DFT results

compound, space group, case, functional, remark, result, experimental value
K2Be2Si3O9, P21/c, -, r2SCAN, -, energy above hull (E_hull) 0.0 meV per atom; atomisation energy per atom 5.95 eV/atom; mass density 2.63 g/cm3, -
NaRbK2OI2, I4mm, -, PBEsol, -, incompressibility 15 GPa, -
BaPdO3, C2/m, -, r2SCAN-L, -, computed band gap 1.51 eV, -
RuIrGaAl, F-43m, Mössbauer signal from 193Ir nuclei, r2SCAN, -, Ir IS vs. Ir metal -0.61 mm/s; Ir quadrupole splitting 0.00 mm/s, -
NbVO5, P4/n, -, G₀W₀@r2SCAN, -, computed E_g^G₀W₀ 3.62 eV, -
KYW2O8, C2/c, -, r2SCAN, -, bulk/shear modulus ratio 2.28; longitudinal sound velocity 4.98 km s⁻¹; transverse speed of sound 2.62 km s⁻¹; Debye-averaged speed of sound 2.93 km s⁻¹; Debye temperature 370 K; κ_min 1.0 W/m-K, -
Y5Ru2Au, I4/mcm, -, r2SCAN, -, Im ε_inter at ħω = 0.5 eV 62; Im ε_inter at ħω = 0.75 eV 43; Im ε_inter at ħω = 1 eV 39; Im ε_inter at ħω = 1.25 eV 36; Im ε_inter at ħω = 1.5 eV 33; Im ε_inter at ħω = 2 eV 24, -
orthorhombic Sb2Se3, Pnma, "gallium replacing antimony, 4c site (0.36, 0.25, 0.96), most favorable growth conditions for this defect", r2SCAN+rVV10 with HSE06 band edges, further charges may be stable, formation energy E_f of the defect with charge 0 for a Fermi level at the top of the valence band 0.73 eV; formation energy E_f of the defect with charge -1 for a Fermi level at the top of the valence band 2.08 eV; formation energy E_f of the defect with charge -2 for a Fermi level at the top of the valence band 3.13 eV, -
Ba2InBiO, P21/m, -, r2SCAN+rVV10, -, Bi quadrupolar coupling constant C_Q (absolute value) 384 MHz; position of the highest-frequency peak in the bismuth NQR spectrum 63.9 MHz; electric field gradient (EFG) V_zz at oxygen nuclei 5.55 ×10²¹ V/m²; η of the EFG at O 0.38; O quadrupolar coupling constant C_Q (absolute value) 3.43 MHz; position of the highest-frequency peak in the oxygen NQR spectrum 1.00 MHz, -
tetragonal CsAuBr3 perovskite, -, "(100) slab, 3.8 Å thick film", HSE06@PBE, -, computed E_g (direct) 1.645 eV, bulk CsAuBr3 (I4/mmm): band gap 1.6 eV
Ca3Mg2Cu2As4, P-3m1, free holes, HSE06 + spin-orbit coupling, -, maximum power factor divided by relaxation time at 300 K 4.5 ×10¹⁰ W/(m K² s); maximum power factor divided by relaxation time at 600 K 12 ×10¹⁰ W/(m K² s); maximum power factor divided by relaxation time at 900 K 20 ×10¹⁰ W/(m K² s), -
hexagonal Ti (10-10)/orthorhombic BaPdS2 (010) stack, -, -, r2SCAN+rVV10, this method failed a lab check: work of separation, interface separation energy 3.06 J m-2, -
NbV2Se6, C2/m, -, r2SCAN+rVV10, -, Nb 4d orbital occupancy per atom 4.0; V 3d orbital occupancy per atom 3.8; DOS-weighted average of E − E_F over occupied V 3d states -2.18 eV; Se 4p orbital occupancy per atom 4.4; DOS-weighted average of E − E_F over occupied Se 4p states -3.13 eV, -
U2RuPt3Si4, P-4m2, -, r2SCAN, -, absolute value of the spin moment μ_S at the U site (SOC included) 2.17 μB, -
In2WN2, Pmm2, -, r2SCAN+rVV10, -, mass density 9.65 g/cm3; decomposition energy (negative if stable) 43 meV per atom; atomisation energy per atom 4.95 eV/atom; D(E_F) 0.18 per eV per atom, -
TiV7, R-3m, -, r2SCAN, -, d ln M/d ln V 5.16; bulk modulus under hydrostatic loading 126 GPa, -
Ir3Ni on amorphous ZrO2, -, -, r2SCAN, a learned potential made the glass; this method failed a lab check: effective work function on HfO₂, WF_eff 4.766 eV, -
K5PPo, P4/mmm, -, r2SCAN shifted to the HSE06 gap + spin-orbit coupling, -, computed optical absorption onset relative to E_g 0.19 eV; direct absorption edge (α = 10 μm⁻¹) 2.20 eV; absorption coefficient at 589 nm from direct transitions 8.8 per μm; limiting efficiency of a 0.5-micrometre-thick solar cell based on the direct absorption spectrum 21.8 %, -
half-Heusler TiNiGe, F-43m, -, MACE-MPA-0 (machine-learned potential), without LO-TO splitting, highest Γ-point phonon frequency 230 1/cm, -
MgCu6Si2, P4/mmm, -, r2SCAN, -, electric field gradient (EFG) V_zz at magnesium nuclei -0.32 ×10²¹ V/m²; η of the EFG at Mg 0.00; Mg quadrupolar coupling constant C_Q (absolute value) 1.56 MHz; position of the highest-frequency peak in the magnesium NQR spectrum 0.468 MHz; electric field gradient (EFG) V_zz at silicon nuclei 0.18 ×10²¹ V/m²; η of the EFG at Si 0.00, -
Sc6Au2ON, Fm-3m, -, r2SCAN, -, N 2p orbital occupancy per atom 4.2; DOS-weighted average of E − E_F over occupied N 2p states -4.42 eV, -
Mg2Pd3Sb, P-3m1, +1.2% biaxial strain in the (0001) plane, r2SCAN+SOC, doubtful, strain energy E_s 3.215 meV per atom, -
ordered CaTe0.5Se0.5, R-3m, -, r2SCAN+rVV10, -, electric field gradient (EFG) V_zz at selenium nuclei -2.52 ×10²¹ V/m²; η of the EFG at Se 0.00, -
rhombohedral InF3 (0001)/orthorhombic SrCaSn (001) stack, -, -, r2SCAN+rVV10 with HSE06 band edges, -, hole barrier from InF3 into SrCaSn -6.33 eV; electron barrier from SrCaSn into InF3 -0.51 eV, -